Simulation summary

compound, space group, theory, bulk modulus B0 [GPa]
Ba₄PtTi₂O₁₀, Cmce, DFT (r2SCAN), 102
CaBiO₂Cl, P2₁/m, DFT (r2SCAN), 50
Pr₅Co₂B₆, R3̄m, DFT (r2SCAN), 88
HfTaGa₆, P4/mmm, DFT (r2SCAN), 128
SrZrGe₂O₇, C2, DFT (r2SCAN), 119
Rb₂PoBr₆, I4/m, DFT (PBEsol), 11
BaCa₂CoF₈, P2/m, r2SCAN+U, 78
AuInSe₂, P1̄, r2SCAN+rVV10, 29